DFT results

| Compound | Method | Remark | Vibrational thermal conductivity at 300 K [W/(m K)] |
|---|---|---|---|
| amorphous Fe–Co–Nb–B (74 at.% Fe, 7 at.% Co, 6 at.% Nb and 13 at.% B) | DFT-r2SCAN | a learned potential made the glass; this method failed its lab check | 0.90 |
| amorphous Ga–Fe–Co (75 at.% Ga, 18.8 at.% Fe and 6.2 at.% Co) | DFT-r2SCAN | a learned potential made the glass; this method failed its lab check | 0.59 |
| amorphous Co–Ta–Hf (64 at.% Co, 20 at.% Ta and 16 at.% Hf) | DFT-r2SCAN | a learned potential made the glass; this method failed its lab check | 0.52 |
| amorphous Fe–Si–B (62 at.% Fe, 10 at.% Si and 28 at.% B) | DFT-r2SCAN | a learned potential made the glass; this method failed its lab check | 0.85 |
| amorphous Co–Hf–Nb (67 at.% Co, 20 at.% Hf and 13 at.% Nb) | DFT-r2SCAN | a learned potential made the glass; this method failed its lab check | 0.59 |
| amorphous Co–Zr–B–P (55 at.% Co, 15 at.% Zr, 5 at.% B and 25 at.% P) | DFT-r2SCAN | a learned potential made the glass; this method failed its lab check | 0.68 |